Calculated properties

Ga(NH3)H3 (space group R3m, rhombohedral) by a learned potential, harmonic, at constant volume, on a structure that the potential relaxed and DFT didn't → MLIP harmonic C_V(298 K) 87.2 J/(mol K)
Li4TiGeO6 (space group Cm, monoclinic) by r²SCAN, quasi-harmonic to first order, at constant pressure, with the electrons' part, if any → heat capacity at constant pressure at 300 K (r2SCAN) 218 J/(mol K)